First-principles data

Q: What does DFT (r2SCAN) give for tetragonal La₂MgIr₄Sn₃ in P-4m2?
A: The shear modulus is 28.1 GPa, the Young's modulus is 78.7 GPa, the Poisson ratio is 0.40, the density is 11 g/cm³ and the hydrostatic bulk modulus is 128 GPa.

Task: estimate the DFT (r2SCAN) result for monoclinic Y₃PdSi₃ in C2/m.
Answer: shear modulus 65.7 GPa, Young's modulus 162 GPa, Poisson ratio 0.23, density 5.30 g/cm³, hydrostatic bulk modulus 101 GPa and universal anisotropy index 0.10

Task: estimate the DFT (r2SCAN) result for cubic Ca₆Sn₂ON in Fm-3m.
Answer: shear modulus 38.5 GPa, Young's modulus 94.9 GPa, Poisson ratio 0.23, density 3.70 g/cm³, hydrostatic bulk modulus 59.3 GPa and universal anisotropy index 0.73

Task: estimate the DFT (r2SCAN) result for tetragonal Zr₂AgH₃ in P4/nmm.
Answer: shear modulus 33 GPa and Young's modulus 91 GPa

Task: estimate the DFT (r2SCAN) result for rhombohedral BaSr₂Pd₉ in R-3m.
Answer: shear modulus 34.2 GPa, Young's modulus 92.1 GPa, Poisson ratio 0.35, density 8.93 g/cm³, hydrostatic bulk modulus 101 GPa and universal anisotropy index 0.28

Q: What does r²SCAN+rVV10 give for monoclinic MgMoO₄ in C2/c?
A: The shear modulus is 46.1 GPa, the Young's modulus is 111 GPa, the Poisson ratio is 0.21, the density is 4.39 g/cm³, the hydrostatic bulk modulus is 41.0 GPa and the universal anisotropy index is 2.8.

Q: What does r²SCAN+U give for hexagonal Fe₂(HPO₃)₃ in P6₃/m?
A: The shear modulus is 18.9 GPa, the Young's modulus is 45.9 GPa, the Poisson ratio is 0.21, the density is 2.81 g/cm³, the hydrostatic bulk modulus is 22.2 GPa and the universal anisotropy index is 2.5.

Q: What does r²SCAN+rVV10 give for SnI2 in C2/m?
A: The shear modulus is 8.4 GPa, the Young's modulus is 21.8 GPa, the Poisson ratio is 0.30, the density is 5.37 g/cm³, the hydrostatic bulk modulus is 18.4 GPa and the universal anisotropy index is 0.99.
In experiments on it, the density is 5.28 g/cm³ (298 K).

Q: What does DFT (r2SCAN) give for orthorhombic Mg₆InGa₆ in Immm?
A: The shear modulus is 13.9 GPa, the Young's modulus is 38.2 GPa, the Poisson ratio is 0.38, the density is 4.35 g/cm³, the hydrostatic bulk modulus is 51.8 GPa and the universal anisotropy index is 0.16.

Q: What does DFT (r2SCAN) give for cubic CaLaAl₄ in F-43m?
A: The shear modulus is 41.4 GPa, the Young's modulus is 102 GPa, the Poisson ratio is 0.24, the density is 3.63 g/cm³, the hydrostatic bulk modulus is 64.6 GPa and the universal anisotropy index is 0.01.

Q: What does DFT (r2SCAN) give for Y2RuIn in P4/mmm?
A: The shear modulus is 38.5 GPa, the Young's modulus is 99.8 GPa, the Poisson ratio is 0.30, the density is 7.05 g/cm³, the hydrostatic bulk modulus is 79.5 GPa and the universal anisotropy index is 0.98.

Task: estimate the DFT (r2SCAN) result for hexagonal Ti₃Co₂Ga₃ in P-62m.
Answer: shear modulus 84.3 GPa, Young's modulus 212 GPa, Poisson ratio 0.26, density 6.87 g/cm³, hydrostatic bulk modulus 144 GPa and universal anisotropy index 0.12

Task: estimate the r²SCAN+rVV10 result for monoclinic KMoSbO₅ in P2₁/c.
Answer: shear modulus 17 GPa and Young's modulus 44 GPa

Task: estimate the r²SCAN+rVV10 result for rhombohedral TlAcS₂ in R-3m.
Answer: shear modulus 21.1 GPa, Young's modulus 54.4 GPa, Poisson ratio 0.29, density 6.68 g/cm³, hydrostatic bulk modulus 42.3 GPa and universal anisotropy index 1.0

Q: What does DFT (r2SCAN) give for Y2Ni2Zn in C2/c?
A: The shear modulus is 29.7 GPa, the Young's modulus is 80.2 GPa, the Poisson ratio is 0.35, the density is 6.52 g/cm³, the hydrostatic bulk modulus is 89.7 GPa and the universal anisotropy index is 0.32.

Q: What does r²SCAN+U give for triclinic La₄FeGa₃O₁₂ in P-1?
A: The shear modulus is 72.3 GPa, the Young's modulus is 192 GPa, the Poisson ratio is 0.33, the density is 7.06 g/cm³, the hydrostatic bulk modulus is 184 GPa and the universal anisotropy index is 1.1.